First-principles data

When Cu7Ag (space group P-1) is calculated with r2SCAN meta-GGA, the average volume of copper atoms by Bader partitioning is 11.8 Å³ and the average volume of silver atoms by Bader partitioning is 15.2 Å³.
When orthorhombic Ga5AgSr2 (space group Cmcm, #63) is calculated with r2SCAN meta-GGA, the average volume of strontium atoms by Bader partitioning is 19.3 Å³, the average volume of silver atoms by Bader partitioning is 29.3 Å³ and the average volume of gallium atoms by Bader partitioning is 22.2 Å³.
We ran r2SCAN meta-GGA on cubic ZnAgPdMg (space group F-43m, #216) and found that its average volume of magnesium atoms by Bader partitioning is 5.5 Å³, its average volume of palladium atoms by Bader partitioning is 22.3 Å³, its average volume of silver atoms by Bader partitioning is 20.6 Å³ and its average volume of zinc atoms by Bader partitioning is 13.8 Å³.
When monoclinic C2H10Cl2N2O (space group P21/c, #14) is calculated with r2SCAN+rVV10, the average volume of carbon atoms by Bader partitioning is 7.8 Å³, the average volume of hydrogen atoms by Bader partitioning is 3.7 Å³, the average volume of oxygen atoms by Bader partitioning is 15.0 Å³, the average volume of nitrogen atoms by Bader partitioning is 10.7 Å³ and the average volume of chlorine atoms by Bader partitioning is 32.9 Å³.
We ran r2SCAN meta-GGA on cubic GaFeMnTa (space group F-43m, #216) and found that its average volume of tantalum atoms by Bader partitioning is 15.9 Å³, its average volume of manganese atoms by Bader partitioning is 12.7 Å³, its average volume of iron atoms by Bader partitioning is 13.3 Å³ and its average volume of gallium atoms by Bader partitioning is 14.9 Å³.
We ran r2SCAN meta-GGA on orthorhombic RhLaS3 (space group Pnma, #62) and found that its average volume of lanthanum atoms by Bader partitioning is 19.6 Å³, its average volume of rhodium atoms by Bader partitioning is 14.3 Å³ and its average volume of sulfur atoms by Bader partitioning is 21.3 Å³.
We ran r2SCAN+U on cubic sodium tungsten bronze (WNaO3) and found that its average volume of sodium atoms by Bader partitioning is 8.6 Å³, its average volume of tungsten atoms by Bader partitioning is 9.4 Å³ and its average volume of oxygen atoms by Bader partitioning is 13.6 Å³.
When monoclinic Pd7La3P4 (space group C2/m, #12) is calculated with r2SCAN meta-GGA, the average volume of lanthanum atoms by Bader partitioning is 20.0 Å³, the average volume of palladium atoms by Bader partitioning is 18.0 Å³ and the average volume of phosphorus atoms by Bader partitioning is 18.5 Å³.
We ran r2SCAN meta-GGA on tetragonal FeYGe3 (space group I4mm, #107) and found that its average volume of yttrium atoms by Bader partitioning is 15.8 Å³, its average volume of iron atoms by Bader partitioning is 14.0 Å³ and its average volume of germanium atoms by Bader partitioning is 19.6 Å³.
When hexagonal Al6Sr3Ba2 (space group P-6m2, #187) is calculated with r2SCAN meta-GGA, the average volume of barium atoms by Bader partitioning is 32.2 Å³, the average volume of strontium atoms by Bader partitioning is 22.2 Å³ and the average volume of aluminum atoms by Bader partitioning is 33.8 Å³.
When orthorhombic SnCoMg4 (space group Immm, #71) is calculated with r2SCAN meta-GGA, the average volume of magnesium atoms by Bader partitioning is 8.0 Å³, the average volume of cobalt atoms by Bader partitioning is 35.5 Å³ and the average volume of tin atoms by Bader partitioning is 55.7 Å³.
We ran r2SCAN+rVV10 on tetragonal In2AsP (space group P-4m2, #115) and found that its average volume of indium atoms by Bader partitioning is 22.4 Å³, its average volume of arsenic atoms by Bader partitioning is 32.2 Å³ and its average volume of phosphorus atoms by Bader partitioning is 30.2 Å³.